DFT results

Ga2NP (R3m)
functional: GGA-PBEsol
cell volume (hexagonal axes): 186.5 Å³
number of atoms in the cell: 12

ScCuOSe (Pmm2)
functional: GGA-PBE
cell volume: 65.44 Å³
number of atoms in the cell: 4
volume per atom: 16.36 Å³

Nb4Fe4SbAs3 (P-43m)
functional: revTPSS
cell volume: 187.6 Å³
number of formula units Z: 1

HfWO5 (Amm2)
functional: LDA
cell volume: 192.7 Å³
number of atoms in the cell: 14
volume per atom: 13.77 Å³

Na2BH4 (P2_1/m)
functional: r²SCAN
cell volume: 197.4 Å³
number of atoms in the cell: 14

fluorite-type CuAl2
functional: r²SCAN
cell volume: 188.6 Å³
number of atoms in the cell: 12

PbSnNF (Pmm2)
functional: rev-vdW-DF2
cell volume: 75.77 Å³
number of atoms in the cell: 4

TeO2 (Pmc2_1)
functional: r²SCAN+D3(BJ)
cell volume (Z = 4): 183.8 Å³

NaAgIn5 (P4/mmm)
functional: GGA-PBEsol
cell volume: 169.5 Å³
number of atoms in the cell: 7

Ba2NdN2 (P-3m1)
functional: r²SCAN+rVV10
cell volume: 262.2 Å³
number of atoms in the cell: 10
volume per atom: 26.22 Å³

NaHg2 (P6/mmm)
functional: SevenNet-0 (machine-learned potential)
remark: doubtful: it relaxed to a cell whose proportions differ from the given one's by over 8%
cell volume (3 atoms): 79.52 Å³
volume per atom: 26.51 Å³

ScAu8Ga2 (C2/m)
functional: r²SCAN
cell volume (Z = 2): 397.1 Å³
volume per atom: 18.05 Å³

ScAlTa2O8 (P2)
functional: SevenNet-l3i5 (machine-learned potential)
cell volume (Z = 1): 133.9 Å³
volume per atom: 11.16 Å³

MgZn2WO6 (R3)
functional: r²SCAN
cell volume (hexagonal axes, Z = 3): 319.2 Å³

CaPtIn5 (P4/mmm)
functional: r²SCAN
cell volume: 166.2 Å³
number of formula units Z: 1

BaSr2BiIBr2 (P4/mmm)
functional: HSE06
cell volume: 300.6 Å³
number of atoms in the cell: 7

Na3ScO3 (Pm-3m)
functional: OFR2
cell volume (Z = 1): 88.39 Å³

full-Heusler Ni2TiIn
functional: AM05
cell volume: 219.5 Å³
number of formula units Z: 4
volume per atom: 13.72 Å³

Ga2O3 (Pbcn)
functional: r²SCAN
cell volume (Z = 4): 187.6 Å³

GaSe (Fm-3m)
functional: r²SCAN+D3(BJ)
cell volume: 160.6 Å³
number of formula units Z: 4

ordered Ga0.5Al0.5Sb (P-4m2)
functional: rSCAN
cell volume (4 atoms): 116.2 Å³

Cd3ZnTe2Se2 (P2_1)
functional: r²SCAN
cell volume: 480.5 Å³
number of formula units Z: 2

Mg2Ga2O5 (C2/m)
functional: r²SCAN
cell volume: 1423 Å³
number of atoms in the cell: 144

LuAuPd4 (F-43m)
functional: GGA-PBEsol
cell volume (Z = 4): 399.3 Å³

HfSnPtS6 (P-31c)
functional: rev-vdW-DF2
cell volume (Z = 2): 398.5 Å³

Sr2RuZnO6 (I4/m)
functional: r²SCAN
cell volume (Z = 2): 244.3 Å³
volume per atom: 12.21 Å³

Cu3Pt3Ru4Ir2O24 (Immm)
functional: r²SCAN
cell volume: 751.7 Å³
number of formula units Z: 2

CsV2OS2 (P4/mmm)
functional: r²SCAN
cell volume: 119.3 Å³
number of formula units Z: 1

HfCo2Au (P4/mmm)
functional: r²SCAN
cell volume (Z = 1): 56.64 Å³

SrPtAl2 (R-3m)
functional: MACE-MPA-0 (machine-learned potential)
cell volume (hexagonal axes, 12 atoms): 281.8 Å³

La6Sn3O2 (Cmmm)
functional: r²SCAN
cell volume (22 atoms): 673.0 Å³

layered perovskite Sr2RuO4 (I4/mmm)
functional: rev-vdW-DF2
cell volume: 189.8 Å³
number of formula units Z: 2